Computed values

IrAl6 in Cmcm | r²SCAN | energy above the ground-state hull 64 meV per atom | cohesive energy 4.46 eV/atom | DOS at E<sub>F</sub> 0.33 per eV per atom | bare Sommerfeld coefficient 5.46 mJ/(mol K²) | calculated density 5.39 g cm⁻³ | heat of formation with spin-orbit effects included -0.361 eV/atom
BBrCl<sub>4</sub>La<sub>4</sub> in #12 | r2SCAN+rVV10 | energy above the ground-state hull 39 meV per atom | cohesive energy 4.93 eV/atom | DOS at E<sub>F</sub> 0.46 per eV per atom | bare Sommerfeld coefficient 10.9 mJ/(mol K²) | calculated density 4.36 g cm⁻³
face-centered cubic thallium metal (Tl) | r²SCAN | energy above the ground-state hull 18 meV per atom | cohesive energy 2.07 eV/atom | DOS at E<sub>F</sub> 0.59 per eV per atom | bare Sommerfeld coefficient 1.40 mJ/(mol K²) | calculated density 11.39 g cm⁻³ | heat of formation with spin-orbit effects included 0.012 eV/atom; vs measured: Tl (P63/mmc): cohesive energy = 1.93 eV per atom (heat of atomization); Tl (α, A3, P63/mmc): Sommerfeld coefficient = 1.47 mJ/(mol K²); Tl (α, hexagonal, P63/mmc): density = 11.85 g/cm³ (293 K)
strontium silver copper oxide Sr<sub>2</sub>AgCuO<sub>4</sub> in #123 | r²SCAN | heat capacity at constant volume (50 K) 36.8 J/(mol K) | heat capacity at constant volume (100 K) 93.6 J/(mol K) | heat capacity at constant volume (200 K) 152.0 J/(mol K) | heat capacity at constant volume (298 K) 173.6 J/(mol K) | heat capacity at constant volume (600 K) 192.0 J/(mol K) | heat capacity at constant volume (1000 K) 196.8 J/(mol K)
Mg3CuAl3Ge2 in P-62m | r²SCAN | energy above the ground-state hull 60 meV per atom | cohesive energy 3.25 eV/atom | DOS at E<sub>F</sub> 0.30 per eV per atom | bare Sommerfeld coefficient 6.39 mJ/(mol K²) | calculated density 3.88 g cm⁻³
Rb2AgBrF8 in Immm | r²SCAN | heat capacity at constant volume (50 K) 98 J/(mol K) | heat capacity at constant volume (100 K) 169 J/(mol K) | heat capacity at constant volume (200 K) 235 J/(mol K) | heat capacity at constant volume (298 K) 264 J/(mol K) | heat capacity at constant volume (600 K) 289 J/(mol K) | heat capacity at constant volume (1000 K) 295 J/(mol K)
Rh2B in Pnnm | PBEsol+DMFT | γ<sub>el</sub> 6.702 mJ/(mol K²)
LaCuAu11 in C2/m | r²SCAN | energy above the ground-state hull 12 meV per atom | cohesive energy 3.76 eV/atom | DOS at E<sub>F</sub> 0.29 per eV per atom | bare Sommerfeld coefficient 8.7 mJ/(mol K²) | calculated density 16.11 g cm⁻³ | heat of formation with spin-orbit effects included -0.262 eV/atom
Nb-Fe-Ir-Ni compound NbFeIrNi in #47, -4.5% biaxial strain parallel to (001) | PBEsol+DMFT | γ<sub>el</sub> 15.544 mJ/(mol K²)
vanadium iridium germanide VIrGe in #216 | PET-OMAD-S (machine-learned potential) | lowest optical phonon frequency at Γ (imaginary shown as negative) 218.5 cm-1 | coefficient of linear expansion at room temperature averaged over the three principal axes 6.451 ppm/K | heat-capacity-weighted average of the mode Grüneisen parameters at room temperature 1.550 | heat capacity at constant pressure (300 K) 69.66 J/(mol K) | entropy at 298.15 K 89.43 J/(mol K)
FMn<sub>6</sub>O<sub>11</sub> in #38 | r2SCAN+U | energy above the ground-state hull 26 meV per atom | DOS at E<sub>F</sub> 0.14 per eV per atom | bare Sommerfeld coefficient 5.8 mJ/(mol K²) | calculated density 5.08 g cm⁻³
fcc cobalt(111) surface (Co), 4.0 Å slab | PBEsol+DMFT | γ<sub>el</sub> 18.93 mJ/(mol K²)
Ir-Pd-Al compound Ir<sub>2</sub>PdAl<sub>3</sub> in #123 | r²SCAN | energy above the ground-state hull 14 meV per atom | cohesive energy 5.84 eV/atom | DOS at E<sub>F</sub> 0.17 per eV per atom | bare Sommerfeld coefficient 2.40 mJ/(mol K²) | calculated density 11.53 g cm⁻³ | heat of formation with spin-orbit effects included -0.964 eV/atom
Sr-Rh-Cu compound Sr<sub>2</sub>Rh<sub>2</sub>Cu in #71 | r²SCAN | energy above the ground-state hull 20 meV per atom | cohesive energy 3.89 eV/atom | DOS at E<sub>F</sub> 0.43 per eV per atom | bare Sommerfeld coefficient 5.10 mJ/(mol K²) | calculated density 6.66 g cm⁻³
Sc-Rh-Ga compound ScRhGa in #62 | PBEsol+DMFT | γ<sub>el</sub> 5.178 mJ/(mol K²)
Ti-Mn-Ru-Al compound Ti<sub>3</sub>MnRu<sub>2</sub>Al<sub>3</sub> in #189 | r²SCAN | energy above the ground-state hull 128 meV per atom | cohesive energy 5.01 eV/atom | DOS at E<sub>F</sub> 0.45 per eV per atom | bare Sommerfeld coefficient 9.54 mJ/(mol K²) | calculated density 6.11 g cm⁻³
Mg-Lu-Y-Al compound MgLuYAl in #216 | r²SCAN | lowest optical phonon frequency at Γ (imaginary shown as negative) 136.5 cm-1 | coefficient of linear expansion at room temperature averaged over the three principal axes 11.84 ppm/K | heat-capacity-weighted average of the mode Grüneisen parameters at room temperature 1.287 | heat capacity at constant pressure (300 K) 96.80 J/(mol K) | entropy at 298.15 K 141.20 J/(mol K)
cesium silver oxide CsAgO in #139 | r2SCAN+rVV10 | heat capacity at constant volume (50 K) 34.8 J/(mol K) | heat capacity at constant volume (100 K) 49.8 J/(mol K) | heat capacity at constant volume (200 K) 62.1 J/(mol K) | heat capacity at constant volume (298 K) 67.8 J/(mol K) | heat capacity at constant volume (600 K) 72.9 J/(mol K) | heat capacity at constant volume (1000 K) 74.1 J/(mol K)
Mg-Ti-Fe compound MgTiFe<sub>4</sub> in #216 | r²SCAN | energy above the ground-state hull 84 meV per atom | cohesive energy 4.20 eV/atom | DOS at E<sub>F</sub> 1.09 per eV per atom | bare Sommerfeld coefficient 15.42 mJ/(mol K²) | calculated density 6.03 g cm⁻³
Y4SbAs3 in Pm-3m | GGA-PBEsol | coefficient of linear expansion at room temperature averaged over the three principal axes 10.36 ppm/K | heat-capacity-weighted average of the mode Grüneisen parameters at room temperature 1.518 | heat capacity at constant pressure (300 K) 193.44 J/(mol K) | entropy at 298.15 K 282.32 J/(mol K)
SrZn2N2 in P-3m1 | r2SCAN, harmonic | upper bound over lower bound of the lowest forbidden phonon frequency range (DFT-r2SCAN, 1 if there is none) 1.21 | zero-point energy E<sub>ZP</sub> from r2SCAN phonons 48.9 meV per atom | vib. entropy (298 K, r2SCAN) 124.5 J/(mol K)
amorphous Ge<sub>0.38</sub>Se<sub>0.34</sub>S<sub>0.28</sub> | r2SCAN+rVV10 (remark: a learned potential made the glass) | S<sub>vib</sub>(300 K) 4.31 k_B per atom | energy of zero-point motion 33.8 meV per atom
La2Pt8Sb in Amm2 | r²SCAN | energy above the ground-state hull 6 meV per atom | cohesive energy 5.96 eV/atom | DOS at E<sub>F</sub> 0.48 per eV per atom | bare Sommerfeld coefficient 12.4 mJ/(mol K²) | calculated density 14.87 g cm⁻³ | heat of formation with spin-orbit effects included -0.848 eV/atom
urusovite AlAsCuO<sub>5</sub> | r²SCAN | heat capacity at constant volume (50 K) 20.8 J/(mol K) | heat capacity at constant volume (100 K) 56.8 J/(mol K) | heat capacity at constant volume (200 K) 107.2 J/(mol K) | heat capacity at constant volume (298 K) 138.4 J/(mol K) | heat capacity at constant volume (600 K) 178.4 J/(mol K) | heat capacity at constant volume (1000 K) 191.2 J/(mol K)
W-Mo-Cr compound WMoCr in #38 | r²SCAN | energy above the ground-state hull 152 meV per atom | cohesive energy 5.55 eV/atom | DOS at E<sub>F</sub> 0.44 per eV per atom | bare Sommerfeld coefficient 3.15 mJ/(mol K²) | calculated density 12.71 g cm⁻³ | heat of formation with spin-orbit effects included 0.154 eV/atom
K4Ta2Se9 in P-1 | r2SCAN, harmonic | upper bound over lower bound of the lowest forbidden phonon frequency range (DFT-r2SCAN, 1 if there is none) 1.08 | zero-point energy E<sub>ZP</sub> from r2SCAN phonons 22.8 meV per atom | vib. entropy (298 K, r2SCAN) 656 J/(mol K)
NiTeO2 in R-3m | r2SCAN+U | energy above the ground-state hull 202 meV per atom | DOS at E<sub>F</sub> 0.17 per eV per atom | bare Sommerfeld coefficient 1.60 mJ/(mol K²) | calculated density 6.80 g cm⁻³ | heat of formation with spin-orbit effects included -0.864 eV/atom
potassium niobium sulfide KNbS<sub>2</sub> in #11 | self-consistent phonons (a learned potential corrected by r2SCAN, on DFT's structure as the potential relaxed it when warm) | dynamical stabilization temperature (SCPH, r2SCAN-corrected potential) 0.0 K | degree of anharmonicity σ at room temperature from SCPH with a machine-learned potential corrected to r2SCAN, neglecting zero-point vibrations 0.20 | static ω of the softest cell-doubling phonon (T = 300 K, SCPH, r²SCAN-corrected ML potential) 48 cm-1 | static frequency of the lowest Γ-point optical phonon at room temperature from SCPH with an r2SCAN-corrected potential 83 cm-1 | static frequency of the softest supercell mode at room temperature from SCPH with an r2SCAN-corrected MLIP 48 cm-1 | vibrational entropy at room temperature from SCPH with an r2SCAN-corrected machine-learning potential 113.6 J/(mol K)
gallium molybdenum oxide Ga<sub>2</sub>MoO<sub>6</sub> in #136 | r²SCAN | S<sub>vib</sub> at 50 K 9.0 J/(mol K) | S<sub>vib</sub> at 100 K 35.1 J/(mol K) | S<sub>vib</sub> at 200 K 99.9 J/(mol K) | S<sub>vib</sub> at 298 K 159.3 J/(mol K) | S<sub>vib</sub> at 600 K 292.5 J/(mol K) | S<sub>vib</sub> at 1000 K 401.4 J/(mol K)
cooperite (platinum monosulfide) (PtS) | r²SCAN | coefficient of linear expansion at room temperature averaged over the three principal axes 3.897 ppm/K | heat-capacity-weighted average of the mode Grüneisen parameters at room temperature 0.830 | heat capacity at constant pressure (300 K) 43.32 J/(mol K) | entropy at 298.15 K 55.94 J/(mol K); vs measured: heat capacity = 43.4 J/(mol K) (298.15 K), standard entropy = 55.1 J/(mol K) (cooperite, 298.15 K)
Br<sub>2</sub>HLa in #194 | r2SCAN+rVV10 | heat capacity at constant volume (50 K) 34.8 J/(mol K) | heat capacity at constant volume (100 K) 59.2 J/(mol K) | heat capacity at constant volume (200 K) 72.0 J/(mol K) | heat capacity at constant volume (298 K) 78.8 J/(mol K) | heat capacity at constant volume (600 K) 90.8 J/(mol K) | heat capacity at constant volume (1000 K) 96.0 J/(mol K)
AsFO in #9 | r2SCAN+rVV10 | heat capacity at constant volume (50 K) 18.6 J/(mol K) | heat capacity at constant volume (100 K) 32.1 J/(mol K) | heat capacity at constant volume (200 K) 49.2 J/(mol K) | heat capacity at constant volume (298 K) 59.1 J/(mol K) | heat capacity at constant volume (600 K) 69.6 J/(mol K) | heat capacity at constant volume (1000 K) 72.9 J/(mol K)